DFT results

K2NaGa3F12 (potassium sodium gallium fluoride) (R-3m, No. 166) / r2SCAN with spin–orbit coupling / magnitude of the valence-band spin splitting: 0.00 meV / α (VB spin splitting): 0.00 eV Å / conduction-band spin splitting: 0.00 meV / spin-splitting coefficient αCB: 0.00 eV Å